BeO5Zn4 in P2_1
functional: r²SCAN
G-modulus: 57 GPa
Young's modulus of elasticity: 153 GPa

Nb2C in P-3m1, +0.8% biaxial strain in the (10-10) plane
functional: HSE
remark: without LO-TO splitting
highest-frequency Γ mode without LO–TO splitting: 648 1/cm

CuIn3Sc2 in Pmm2
functional: r²SCAN
n(In 5p) per atom summed over filled states: 2.5
occupied In 5p band center relative to the Fermi level: -3.00 eV

La2Ni2PSb in P-6m2
functional: r²SCAN
Fermi-level density of states g(E_F) in the presence of SOC: 0.46 per eV per atom

AsBa4Pd in P2/m
functional: r²SCAN+rVV10
G-modulus: 5.7 GPa
Young's modulus of elasticity: 15.0 GPa
ν: 0.32
density: 4.13 g/cm^3
incompressibility K: 13.7 GPa
universal anisotropy factor A_U: 1.5

Cs2Ge3O9Sn in P6_3/m, 600 K
functional: r²SCAN
median MFP of heat-carrying phonons: 9.9 nm
median phonon group velocity (heat-carrying modes): 2.4 km/s
median heat-carrier lifetime: 4.4 ps

Ba2CaSb2 in P-3m1
functional: GGA-PBEsol
harmonic average of the effective mass of holes over crystal directions: 0.238 mₑ

PbZrS3 in Pnma
functional: r²SCAN
effective mass of electrons: 0.91 mₑ

W on Cd2SeTe(110)
functional: r²SCAN with HSE06 band edges
remark: this method failed a lab check: a barrier's change between two contacts on one III–V crystal; this method failed a lab check: a barrier's change between two nitrides or other such compounds on Si or Ge
electron injection barrier: -0.600 eV
hole injection barrier: 1.70 eV

B7CrHo3 in Cmcm
functional: r²SCAN
n(Ho 5d) per atom summed over filled states: 2.1
occupied Ho 5d band center relative to the Fermi level: -3.10 eV
n(Cr 3d) per atom summed over filled states: 4.9
occupied Cr 3d band center relative to the Fermi level: -2.17 eV
n(B 2p) per atom summed over filled states: 2.5
occupied B 2p band center relative to the Fermi level: -3.59 eV

AlCl5Y4 in C2/m, (010) facet, 5.6 Å thick layer
functional: r²SCAN
density of states N(E) averaged over approximately E_F ± 0.2 eV: 0.713 states/eV per atom

amorphous SiO2 covered by TiY
functional: r²SCAN with HSE06 band edges
remark: a learned potential made the glass; doubtful
hole injection barrier: 6.091 eV

Ga2O5Sr2 in Pbca
functional: r²SCAN
G-modulus: 44.9 GPa
Young's modulus of elasticity: 113 GPa
ν: 0.26
density: 5.08 g/cm^3
incompressibility K: 78.8 GPa
universal anisotropy factor A_U: 0.52

Eu2H6Os in Fm-3m
functional: r²SCAN
bulk modulus K: 58 GPa

P-3m1 Ta2C(0001) on P21/c La2SiO5(010)
functional: r²SCAN+rVV10
d_min (film–substrate): 2.09 angstrom
interfacial dipole shift: 2.39 eV

Cu3MnNi2Pd2 in P4mm, 1:1 superlattice
functional: PET-OMat-S (machine-learned potential)
formation enthalpy: -0.08 eV per atom